Computed values

crystal, theory, cell volume V (hexagonal axes) [Å³], number of atoms in the cell, volume per atom [Å³]
rhombohedral chromium sesquisulfide, CHGNet 0.3.0 (machine-learned potential), 525.2, 30, 17.51